{"formula": "CuInCrTe3", "sg": "P21/m, monoclinic", "xc": "r2SCAN+rVV10", "cell volume per atom [Å^3/atom]": 25}
{"formula": "ordered ZrS1.75Te0.25", "sg": "R3m, rhombohedral", "xc": "PET-OMat-S (machine-learned potential)", "cell volume per atom [Å^3/atom]": 25}